Compound, Symmetry, measured, Method, Result
Ce₂PuRb₃Se₆, C2/m, -, r2SCAN+rVV10, effective electron mass at 9° to the a* axis 36 m₀
H₄NaO₈PS, P2₁, -, r2SCAN+rVV10, electron mass parallel to the b-axis 0.51 m₀; effective mass mn* for electrons 25° away from [101̄] 0.53 m₀; effective mass of electrons in the [101] direction 0.56 m₀
Sc₂SmTe₆Tl₃, C2/m, -, r2SCAN+rVV10, electron mass parallel to the a-axis 0.55 m₀; electron mass parallel to the b-axis 0.68 m₀; conduction-band effective mass normal to the (001) plane 18 m₀
Ca6AsP2I3, C2/m, -, r2SCAN+rVV10, electron mass parallel to the a-axis 0.44 m₀; electron mass parallel to the b-axis 0.44 m₀; conduction-band effective mass normal to the (001) plane 0.50 m₀
CoCr₃Na₃O₈, R3̄m, -, r2SCAN+U, in-plane (ab) electron effective mass 1.7 m₀; electron mass parallel to the c-axis 3.5 m₀
Bi₄MgO₈, P1, -, DFT (r2SCAN), effective mass mn* for electrons 12° away from [011] 0.35 m₀; effective mass mn* for electrons 14° away from [11̄1] 1.3 m₀; effective electron mass at 14° to the a* axis 5.7 m₀
AsBaCdPSr, Cmc2₁, -, r2SCAN+rVV10, electron mass parallel to the c-axis 0.18 m₀; electron mass parallel to the b-axis 0.23 m₀; electron mass parallel to the a-axis 0.26 m₀
C₆H₈FeN₄O₃, P1̄, -, r2SCAN+rVV10, effective mass mn* for electrons 9° away from [11̄0] 9.8 m₀; effective mass mn* for electrons 13° away from [111̄] 44 m₀
CdNa₂O₄Ti, I4̄, -, DFT (r2SCAN), in-plane (ab) electron effective mass 0.67 m₀; electron mass parallel to the c-axis 0.64 m₀
F₅PbPd, C2/c, -, DFT (r2SCAN), electron mass parallel to the c-axis 0.46 m₀; effective electron mass along a* 35 m₀
Br₁₀CoSc₆, P1̄, -, r2SCAN+rVV10, electron mass 3° off the a-axis 24 m₀
CmP3O9·3H2O, P-6, -, DFT (r2SCAN), electron mass parallel to the c-axis 43 m₀
Ga₆GeTe₁₀, C2, -, r2SCAN+rVV10, electron mass parallel to the b-axis 0.27 m₀; effective mass mn* for electrons 3° away from [101̄] 0.43 m₀; effective mass mn* for electrons 23° away from [101] 1.3 m₀
AgF₄K₂Rb, Cmcm, -, DFT (r2SCAN), electron mass parallel to the b-axis 0.63 m₀; electron mass parallel to the a-axis 0.64 m₀; electron mass parallel to the c-axis 0.74 m₀
CaK₂NpSe₄, P2/m, -, r2SCAN+rVV10, electron mass parallel to the b-axis 3.4 m₀; electron mass 2° off the a-axis 4.4 m₀
Ga₆Pb₅S₁₅Zn, Ama2, -, DFT (r2SCAN), electron mass parallel to the c-axis 0.89 m₀; electron mass parallel to the b-axis 2.1 m₀; electron mass parallel to the a-axis 2.1 m₀
ordered TlI₀.₂₅Br₀.₇₅, Cmmm, -, r2SCAN+rVV10, electron mass parallel to the b-axis 0.32 m₀; electron mass parallel to the c-axis 0.34 m₀; electron mass parallel to the a-axis 0.34 m₀
rubidium tetrachloroplatinate, P4/mmm, -, r2SCAN+rVV10, in-plane (ab) electron effective mass 0.69 m₀; electron mass parallel to the c-axis 7.8 m₀
Be₂H₆Mg, Ibam, -, DFT (r2SCAN), electron mass parallel to the b-axis 0.46 m₀; electron mass parallel to the c-axis 0.69 m₀; electron mass parallel to the a-axis 0.79 m₀
WOF4, I4, -, r2SCAN+rVV10, in-plane (ab) electron effective mass 5.6 m₀; electron mass parallel to the c-axis 15 m₀
beta-ammonium carbamate (NH₄CH₂O₂N), -, -, r2SCAN+rVV10, electron mass parallel to the b-axis 0.62 m₀; electron mass parallel to the a-axis 0.63 m₀; electron mass parallel to the c-axis 0.73 m₀
FO₁₂Pb₅V₃, P6₃/m, -, DFT (r2SCAN), in-plane (ab) electron effective mass 4.3 m₀; electron mass parallel to the c-axis 3.3 m₀
Cd₂Cu₂P₄Sr₃, P3̄m1, -, DFT (r2SCAN), in-plane (ab) electron effective mass 0.63 m₀; electron mass parallel to the c-axis 0.59 m₀
AuBaLaS₃, Cmcm, -, r2SCAN+rVV10, electron mass parallel to the a-axis 0.68 m₀; electron mass parallel to the c-axis 1.4 m₀; electron mass parallel to the b-axis 1.6 m₀
CaO₆WZr, P3̄1c, -, DFT (r2SCAN), in-plane (ab) electron effective mass 4.3 m₀; electron mass parallel to the c-axis 5.1 m₀
C₁₄H₁₂O₂, P1̄, -, r2SCAN+rVV10, electron mass 19° off the c-axis 4.6 m₀; effective mass mn* for electrons 21° away from [101̄] 6.2 m₀; effective electron mass at 8° to the b* axis 10 m₀
Cd₂I₆Mg, C2/m, -, r2SCAN+rVV10, electron mass parallel to the b-axis 0.50 m₀; electron effective mass at 3° from the normal to the ab plane 0.58 m₀; electron mass 3° off the a-axis 0.84 m₀
AgF₅Rb₄, I4, -, DFT (r2SCAN), in-plane (ab) electron effective mass 0.60 m₀; electron mass parallel to the c-axis 0.58 m₀
AmMo₂O₈Tl, P4/nnc, -, DFT (r2SCAN), in-plane (ab) electron effective mass 3.1 m₀; electron mass parallel to the c-axis 2.1 m₀
Ba₅O₂Sb₂, P4/mmm, -, r2SCAN+rVV10, in-plane (ab) electron effective mass 0.46 m₀; electron mass parallel to the c-axis 0.17 m₀
orthorhombic antimony triselenide, -, electron mass = 2.2 m_e, r2SCAN+rVV10, electron mass parallel to the b-axis 0.10 m₀; electron mass parallel to the c-axis 0.29 m₀; electron mass parallel to the a-axis 0.34 m₀
ordered BaTe₀.₅S₀.₅, R3̄m, -, r2SCAN+rVV10, in-plane (ab) electron effective mass 0.41 m₀; electron mass parallel to the c-axis 0.44 m₀